Ti₂Ni₃PdAl₂ (space group P-4m2)
functional: DFT-r2SCAN
energy above hull: 22 meV/atom
cohesive energy: 4.97 eV/atom
states at Fermi level: 0.82 per eV per atom
unenhanced Sommerfeld coefficient: 15.44 mJ/(mol K²)
density: 6.82 g/cm³

L11 PdAg (space group R-3m)
functional: PBEsol+DMFT
electronic heat capacity coefficient γ: 1.230 mJ/(mol K²)

Sr₂Hf₇O₁₆ (space group R-3)
functional: r²SCAN, quasi-harmonic to first order, at constant pressure, with the electrons' part, if any
heat capacity at constant pressure at 300 K by r2SCAN: 490 J/(mol K)

CoUSe3 (space group Pnma)
functional: DFT-r2SCAN
energy above hull: 27 meV/atom
cohesive energy: 4.59 eV/atom
states at Fermi level: 0.28 per eV per atom
unenhanced Sommerfeld coefficient: 3.30 mJ/(mol K²)
density: 8.48 g/cm³
formation energy with spin-orbit coupling: -1.033 eV/atom